Calculations on H(i) in clinoenstatite (MgSiO3) in P21/c, no. 14 with DD-RSH-CAM yield a transition level above valence band (+1/-1) of 6.53 eV and a transition level below conduction band (+1/-1) of 2.79 eV.
With r2SCAN+rVV10 with HSE06 band edges, we obtain for H(i) in Ac3Si2S8I in C2/c, no. 15 a transition level above valence band (+1/-1) of 2.45 eV and a transition level below conduction band (+1/-1) of 1.56 eV.